DFT results

[rev-vdW-DF2] monoclinic SiHCl (#11): volume of the conventional unit cell = 122.7 Å³, number of formula units Z = 2, volume per atom = 20.45 Å³